Computed values

rhombohedral Ru₂Ir₂CuAl₃ (R3̄m), (101̄0)-oriented surface, 6.1 Å thin film by DFT-PBEsol → electron work function 4.7 eV
monoclinic V₈MoCr₂ (C2/m), (511̄)-oriented surface by DFT-r2SCAN → electron work function 4.7 eV
orthorhombic Ca₃MgIn (Cmcm), (110)-oriented surface, terminated by Ca over In, Ca and Mg by DFT-r2SCAN → electron work function 2.9 eV
Ba2Y2Ge2O (I4/mmm), (100) surface, 11.6 Å film by HISS → electron work function 2.9 eV
monoclinic CaFeO₃, (001)-oriented surface, terminated by half a plane of O over Fe by DFT-r2SCAN → electron work function 5.2 eV
orthorhombic ScZr₂N₂ (Immm), (001)-oriented surface by DFT-r2SCAN → electron work function 2.7 eV
BaMg₂Au, (001)-cut slab, thickness ≈ 13 Å, indices referred to the ordered cell, Li substituted for the outermost Mg by DFT-PBEsol → electron work function 2.8 eV
CaLaGe3 (Cmcm), (131) surface by DFT-PBEsol → electron work function 3.6 eV
tetragonal YCu₂O₄ (I4₁/a), (211)-oriented surface, terminated by O over YO₂ by DFT-r2SCAN → electron work function 5.1 eV
trigonal SrCaAu₂Zn₂ (P3̄m1), (112̄0)-oriented surface, 9.0 Å thin film by BEEF-vdW → electron work function 3.4 eV
orthorhombic Ca₄PdGa₃ (Pmm2), (010)-oriented surface, terminated by Ca₂Ga₂ over Ca₂PdGa by DFT-r2SCAN → electron work function 3.2 eV
orthorhombic RuCoCu₂Al₅ (Imm2), (010)-oriented surface, 12.3 Å thin film by DFT-r2SCAN (remark: doubtful) → electron work function 4.3 eV
TiWFe4Al2 (P4/mmm), (113) surface, no spin by DFT-r2SCAN → electron work function 4.3 eV
hexagonal Ca₂MnAl₃ (P6₃/mmc), (202̄1)-oriented surface by DFT-r2SCAN → electron work function 3.3 eV
orthorhombic MgNiIn (Fddd), (001)-oriented surface, NSP calculation by DFT-r2SCAN → electron work function 3.6 eV
orthorhombic Sr₄Ca₃Sn₃N₂ (Cmmm), (021)-oriented surface, terminated by Sr over CaN by DFT-r2SCAN → electron work function 2.3 eV
CoAg6Al2 (I4/mmm), (001) surface by DFT-r2SCAN → electron work function 4.1 eV
cubic Ta₃Ni₂Si (Fd3̄m), (111)-oriented surface, terminated by half a plane of Ta over 3 Ni by DFT-r2SCAN → electron work function 4.1 eV
CsCl-type RhAl, (111)-oriented surface, terminated by Rh over Al by DFT-r2SCAN → electron work function 4.6 eV
tetragonal Ni₂O(PO₄) (I4₁/amd), (103)-oriented surface, terminated by O over Ni and O by DFT-r2SCAN → electron work function 6.6 eV
orthorhombic TiGeSi (Cmcm), (151)-oriented surface by DFT-r2SCAN → electron work function 4.4 eV
hexagonal YCuSi (P6₃/mmc), (101̄3)-oriented surface by DFT-r2SCAN → electron work function 3.4 eV
modderite (CoAs), (101)-oriented surface by DFT-r2SCAN → electron work function 5.1 eV
ScHfVMo3C6 (P-6c2), (11-20) surface by DFT-r2SCAN → electron work function 3.6 eV
rhombohedral Sc₄RhPt₂Zn (R3̄m), (0001)-oriented surface, terminated by Sc over Pt by DFT-r2SCAN → electron work function 2.7 eV
Nb₃WSe₈, 2D slab by DFT-HSE06 → electron work function 5.6 eV
Mg2YNi (Cmcm), (001) surface, 12.3 Å film by DFT (LDA) → electron work function 3.4 eV
orthorhombic TiIrGe (Pnma), (010)-oriented surface, 3.9 Å thin film by DFT-r2SCAN → electron work function 4.5 eV
orthorhombic VW₂GeSi₅ (Fmm2), (010)-oriented surface, 20.4 Å thin film by DFT-r2SCAN → electron work function 4.3 eV
trigonal La₆Ag₂Zn (P3̄m1), (112̄0)-oriented surface, 10.9 Å thin film by SG4 → electron work function 2.8 eV
cubic CuTe₂ (Pa3̄), (210)-oriented surface, terminated by 0.5 Te (out of 2 Te) over Cu, 2 Te and Cu by DFT-r2SCAN → electron work function 5.1 eV
rhombohedral K₃C₄S (R3̄m), (0001)-oriented surface by r²SCAN+rVV10 → electron work function 2.8 eV